| Formula | Symmetry | Case | Functional | Remark | Result |
|---|---|---|---|---|---|
| amorphous Al78P12Si10 oxide | - | - | r2SCAN+rVV10 | a learned potential made the glass | constant-volume specific heat (harmonic approximation, 500 K) 0.997 J/(g K); constant-volume specific heat (harmonic approximation, 600 K) 1.06 J/(g K) |
| Cr2Ti6N8Te | Cmmm | - | DFT (r2SCAN) | - | computed bandgap energy 0.00 eV |
| P-3m1 La2O3(0001) on Fm-3m PbSe(111) | - | - | r2SCAN+rVV10 with HSE06 band edges | - | valence band offset of La2O3 with respect to PbSe -3.01 eV |
| RbPSe2S | Immm | - | r2SCAN+rVV10 | - | energy above the ground-state hull 13 meV atom⁻¹; cohesion energy 3.26 eV atom⁻¹; density 3.50 g/cc |
| Pt2InGe2 | C2/m | - | DFT (r2SCAN) | - | stiffness matrix element C46 -9.9 GPa |
| Sr2Ir(OH)8 | P21/c | - | DFT (r2SCAN) | - | high-frequency edge of the phonon DOS 3762 cm^-1; phonon band center 897 cm^-1; θD (from mean phonon frequency) 1721 K; largest phonon band gap 1614 cm^-1; ZPE 166.8 meV atom⁻¹; cv at 298 K 0.539 J/(g K) |
| VRh2Be | Fm-3m | (110) facet | DFT (r2SCAN) | - | E_surf 2.15 J/m^2 |
| barium chromate | I41/a | - | r2SCAN+SOC | - | spin splitting ΔEVB 0.00 meV; linear spin-splitting coefficient for holes 0.00 eV Å; magnitude of the conduction-band spin splitting 0.00 meV; spin-splitting strength α in the conduction band 0.00 eV Å |